DFT results

According to vdW-DF2, tetragonal Nb$_{5}$Ge$_{3}$ has a unit cell volume (32 atoms) of 575.4 Å³.